First-principles data

formula; symmetry; theory; result
Mn8B3C; P422; PBEsol+DMFT; Sommerfeld coefficient γ 38.50 mJ/(mol K²)
beta-AgVO3; Cm; a learned potential, harmonic, at constant volume, without any electrons' part, on a structure that the potential relaxed and DFT didn't; harmonic heat capacity at 298 K by a learned potential 96.0 J/(mol K)
SrPd2F11; I4/mcm; r2SCAN; "convex hull distance ΔE_hull 32 meV/atom; cohesion energy 3.34 eV/atom; electronic density of states at the Fermi level N(EF) 0.71 per eV per atom; Sommerfeld constant without mass enhancement 23.4 mJ/(mol K²); crystal density 3.99 g cm⁻³"
NbMoIr2; P4/mmm; r2SCAN; "convex hull distance ΔE_hull 28 meV/atom; cohesion energy 7.04 eV/atom; electronic density of states at the Fermi level N(EF) 0.73 per eV per atom; Sommerfeld constant without mass enhancement 6.88 mJ/(mol K²); crystal density 15.59 g cm⁻³; energy of formation including the spin-orbit interaction -0.462 eV/atom"
Sc3CoRu2Sn3; P-62m; r2SCAN; "convex hull distance ΔE_hull 70 meV/atom; cohesion energy 4.88 eV/atom; electronic density of states at the Fermi level N(EF) 0.60 per eV per atom; Sommerfeld constant without mass enhancement 12.60 mJ/(mol K²); crystal density 7.67 g cm⁻³; energy of formation including the spin-orbit interaction -0.526 eV/atom"
cerium diphosphide (CeP2); P2_1/c; r2SCAN; "convex hull distance ΔE_hull 1 meV/atom; cohesion energy 4.79 eV/atom; electronic density of states at the Fermi level N(EF) 0.32 per eV per atom; Sommerfeld constant without mass enhancement 2.25 mJ/(mol K²); crystal density 5.13 g cm⁻³"
Ti8ZnSb2; C2/m; PBEsol+DMFT; Sommerfeld coefficient γ 51.94 mJ/(mol K²)
Ca3LaMn2Ir2O12; P1; r2SCAN+U; "convex hull distance ΔE_hull 45 meV/atom; electronic density of states at the Fermi level N(EF) 0.26 per eV per atom; Sommerfeld constant without mass enhancement 12.4 mJ/(mol K²); crystal density 6.74 g cm⁻³; energy of formation including the spin-orbit interaction -2.364 eV/atom"
Fe2P5O16; P2/c; r2SCAN+U; "convex hull distance ΔE_hull 43 meV/atom; electronic density of states at the Fermi level N(EF) 0.21 per eV per atom; Sommerfeld constant without mass enhancement 11.3 mJ/(mol K²); crystal density 2.73 g cm⁻³"
Y3MnO6; Cmc21; PET-OMat, harmonic, on a structure that the potential relaxed and DFT didn't; "MLIP ratio of the top to the bottom of the first phonon gap (1 if gapless) 1; vibrational zero-point energy calculated with a machine learning force field 56.3 meV/atom; vibrational entropy at 298 K from a machine-learning potential 215 J/(mol K)"
Ru4RhGa5; P4/mmm; r2SCAN; "convex hull distance ΔE_hull 8 meV/atom; cohesion energy 4.90 eV/atom; electronic density of states at the Fermi level N(EF) 0.70 per eV per atom; Sommerfeld constant without mass enhancement 16.5 mJ/(mol K²); crystal density 10.55 g cm⁻³"
Pd5In2Ge; Pbam; r2SCAN; "convex hull distance ΔE_hull 23 meV/atom; cohesion energy 4.19 eV/atom; electronic density of states at the Fermi level N(EF) 0.34 per eV per atom; Sommerfeld constant without mass enhancement 6.48 mJ/(mol K²); crystal density 10.7 g cm⁻³"
inverse perovskite Sr3NSb; -; r2SCAN; "mean linear expansion coefficient α at 300 K 12.89 ppm/°C; macroscopic Grüneisen parameter at 300 K 1.395; heat capacity Cp at 300 K 119.45 J/(mol K); entropy at 298.15 K 194.10 J/(mol K)"
K4CdAs2; R-3m; PET-OMAD-S (machine-learned potential); "mean linear expansion coefficient α at 300 K 32.31 ppm/°C; linear thermal expansion coefficient perpendicular to the c axis at 300 K 4.836 ppm/°C; CTE ∥ c at 300 K 87.27 ppm/°C; macroscopic Grüneisen parameter at 300 K 1.328; heat capacity Cp at 300 K 177.24 J/(mol K); entropy at 298.15 K 331.03 J/(mol K)"
CuP; Cmcm; r2SCAN; "convex hull distance ΔE_hull 116 meV/atom; cohesion energy 3.67 eV/atom; electronic density of states at the Fermi level N(EF) 0.29 per eV per atom; Sommerfeld constant without mass enhancement 1.36 mJ/(mol K²); crystal density 5.34 g cm⁻³"
VBAsO; P4/nmm; r2SCAN; "convex hull distance ΔE_hull 866 meV/atom; cohesion energy 4.71 eV/atom; electronic density of states at the Fermi level N(EF) 0.30 per eV per atom; Sommerfeld constant without mass enhancement 2.84 mJ/(mol K²); crystal density 4.63 g cm⁻³"